{"compound": "La₂CuTi₃O₁₀", "space_group": "#119", "method": "r2SCAN+U", "occupation n_3d per Ti atom": 1.9, "centre of gravity of the occupied Ti 3d states with respect to the top of the valence band [eV]": -3.14, "occupation n_2p per O atom": 4.9, "centre of gravity of the occupied O 2p states with respect to the top of the valence band [eV]": -2.19}
{"compound": "POCl2F", "space_group": "P21/c", "method": "r2SCAN+rVV10", "occupation n_2p per F atom": 5.5, "centre of gravity of the occupied F 2p states with respect to the top of the valence band [eV]": -5.01}
{"compound": "ThI₂Cl₂", "space_group": "#12", "method": "r2SCAN+rVV10", "occupation n_6d per Th atom": 2.1, "occupation n_5f per Th atom": 0.6, "centre of gravity of the occupied Th 5f states with respect to the top of the valence band [eV]": -1.63, "occupation n_5p per I atom": 5.2, "centre of gravity of the occupied I 5p states with respect to the top of the valence band [eV]": -0.92, "occupation n_3p per Cl atom": 5.3}
{"compound": "Ba2CrSe4", "space_group": "Pnma", "method": "r2SCAN+rVV10", "occupation n_5p per Ba atom": 6.0, "centre of gravity of the occupied Ba 5p states with respect to the top of the valence band [eV]": -13.24, "occupation n_3d per Cr atom": 4.9, "centre of gravity of the occupied Cr 3d states with respect to the top of the valence band [eV]": -2.65, "occupation n_4p per Se atom": 4.9, "centre of gravity of the occupied Se 4p states with respect to the top of the valence band [eV]": -2.55}
{"compound": "Sr₂Zn₃Ga₄Ge", "space_group": "#115", "method": "r2SCAN", "occupation n_3d per Zn atom": 9.9, "centre of gravity of the occupied Zn 3d states with respect to the Fermi energy [eV]": -7.55, "occupation n_4s per Ga atom": 1.4, "centre of gravity of the occupied Ga 4s states with respect to the Fermi energy [eV]": -6.23, "occupation n_4p per Ga atom": 2.8, "centre of gravity of the occupied Ga 4p states with respect to the Fermi energy [eV]": -2.77}
{"compound": "LaAgAl₄Ge₂", "space_group": "#166", "method": "r2SCAN", "occupation n_3p per Al atom": 2.0, "centre of gravity of the occupied Al 3p states with respect to the Fermi energy [eV]": -4.13, "occupation n_4s per Ge atom": 1.3, "centre of gravity of the occupied Ge 4s states with respect to the Fermi energy [eV]": -9.19, "occupation n_4p per Ge atom": 3.1, "centre of gravity of the occupied Ge 4p states with respect to the Fermi energy [eV]": -3.23}
{"compound": "Ta₄ZnGe", "space_group": "#124", "method": "r2SCAN", "occupation n_4p per Ge atom": 3.0, "centre of gravity of the occupied Ge 4p states with respect to the Fermi energy [eV]": -4.42}
{"compound": "Y₄BiN₃", "space_group": "#194", "method": "r2SCAN", "occupation n_2p per N atom": 4.1, "centre of gravity of the occupied N 2p states with respect to the Fermi energy [eV]": -3.78}
{"compound": "Ag₃Sb₄Te₈", "space_group": "#12", "method": "r2SCAN+rVV10", "occupation n_4d per Ag atom": 9.9, "centre of gravity of the occupied Ag 4d states with respect to the Fermi energy [eV]": -4.22, "occupation n_5s per Sb atom": 1.9, "centre of gravity of the occupied Sb 5s states with respect to the Fermi energy [eV]": -9.09, "occupation n_5p per Sb atom": 2.8, "occupation n_5s per Te atom": 1.9}
{"compound": "CoMnGaO₄", "space_group": "#91", "method": "r2SCAN+U", "occupation n_3d per Co atom": 7.2, "centre of gravity of the occupied Co 3d states with respect to the top of the valence band [eV]": -3.49, "occupation n_3d per Mn atom": 4.9, "centre of gravity of the occupied Mn 3d states with respect to the top of the valence band [eV]": -4.24, "occupation n_4s per Ga atom": 0.5, "centre of gravity of the occupied Ga 4s states with respect to the top of the valence band [eV]": -7.22}
{"compound": "C₁₅H₁₈O₅S₂", "space_group": "#9", "method": "r2SCAN+rVV10", "occupation n_3p per S atom": 1.7, "centre of gravity of the occupied S 3p states with respect to the top of the valence band [eV]": -6.56}
{"compound": "BaBiO(AsO₄)", "space_group": "#12", "method": "r2SCAN", "occupation n_4s per As atom": 0.5, "centre of gravity of the occupied As 4s states with respect to the top of the valence band [eV]": -7.90, "occupation n_4p per As atom": 1.2, "centre of gravity of the occupied As 4p states with respect to the top of the valence band [eV]": -4.34, "occupation n_2p per O atom": 5.1, "centre of gravity of the occupied O 2p states with respect to the top of the valence band [eV]": -1.98}
{"compound": "LaPd₃Ge₂", "space_group": "#194", "method": "r2SCAN", "occupation n_5d per La atom": 2.1, "centre of gravity of the occupied La 5d states with respect to the Fermi energy [eV]": -2.40, "occupation n_4f per La atom": 0.2, "centre of gravity of the occupied La 4f states with respect to the Fermi energy [eV]": -1.88, "occupation n_4d per Pd atom": 9.2, "centre of gravity of the occupied Pd 4d states with respect to the Fermi energy [eV]": -3.36}
{"compound": "Mg₆CoGa₂", "space_group": "#44", "method": "r2SCAN", "occupation n_3d per Co atom": 8.1, "centre of gravity of the occupied Co 3d states with respect to the Fermi energy [eV]": -1.84, "occupation n_4s per Ga atom": 1.6, "centre of gravity of the occupied Ga 4s states with respect to the Fermi energy [eV]": -6.08, "occupation n_4p per Ga atom": 3.3, "centre of gravity of the occupied Ga 4p states with respect to the Fermi energy [eV]": -2.61}
{"compound": "yttrium oxycarbonate", "space_group": "#40", "method": "r2SCAN", "occupation n_4d per Y atom": 1.2, "centre of gravity of the occupied Y 4d states with respect to the top of the valence band [eV]": -2.31, "occupation n_2p per C atom": 1.4, "centre of gravity of the occupied C 2p states with respect to the top of the valence band [eV]": -6.31, "occupation n_2p per O atom": 4.8, "centre of gravity of the occupied O 2p states with respect to the top of the valence band [eV]": -2.38}
{"compound": "Cs₅AgF₆", "space_group": "#12", "method": "r2SCAN", "occupation n_5p per Cs atom": 5.9, "centre of gravity of the occupied Cs 5p states with respect to the top of the valence band [eV]": -6.73, "occupation n_4d per Ag atom": 9.9, "centre of gravity of the occupied Ag 4d states with respect to the top of the valence band [eV]": -1.22, "occupation n_2p per F atom": 5.8, "centre of gravity of the occupied F 2p states with respect to the top of the valence band [eV]": -2.02}